palladium monosilicide [F-43m]; PW91; unit cell volume 163.6 Å³; number of formula units Z 4; volume per atom 20.45 Å³
Hf2ZrIrAg2Al3 [Amm2]; DFT (r2SCAN); unit cell volume 324.2 Å³; number of atoms in the cell 18; volume per atom 18.01 Å³
Fe3Pd3Pt2Ni2 [Pm]; SevenNet-l3i5 (machine-learned potential); cell volume V (10 atoms) 137.3 Å³
Co2Ni2GePb [P4mm]; MACE-MPA-0 (machine-learned potential); cell volume (6 atoms) 85.15 Å³
Al5NAs3Sb [Cm]; hybrid DFT (HSE06); unit cell volume 415.2 Å³; number of atoms in the cell 20
In3Ge2 [R-3m]; DFT (r2SCAN); unit-cell volume (hexagonal axes) 796.5 Å³; number of formula units Z 6
Li2ZrO3 [C2/c]; PET-OMAD-S (machine-learned potential); conventional cell volume 285.4 Å³; number of formula units Z 4
YTiP [P4/nmm]; r²SCAN+rVV10; cell volume (6 atoms) 112.6 Å³
ZnAu2Al [Cm]; PET-OMAD-S (machine-learned potential); unit cell volume 126.3 Å³; number of formula units Z 2
In3GaSe4 [P3m1]; PET-OMAD-S+D3(BJ) (machine-learned potential); conventional cell volume (8 atoms) 210.3 Å³
Ta2VSi6 [C222]; DFT-PBE; unit cell volume 254.9 Å³; number of atoms in the cell 18; volume per atom 14.16 Å³
Hf3TiP4 [P3m1]; PET-OMAD-S (machine-learned potential); unit cell volume 135.3 Å³; number of formula units Z 1
ordered GaSb0.125As0.875 [F-43m]; DFT (r2SCAN); unit cell volume 1503 Å³; number of atoms in the cell 64
Na2PdC2 [P-3m1]; DFT-PBEsol; unit cell volume (Z = 1) 89.66 Å³; volume per atom 17.93 Å³
CsKRb2Zr2F12 [P3m1]; DFT (r2SCAN); cell volume V 314.4 Å³; number of formula units Z 1
DyPtIn [P-62m]; DFT (r2SCAN); volume of the conventional unit cell (Z = 3) 193.4 Å³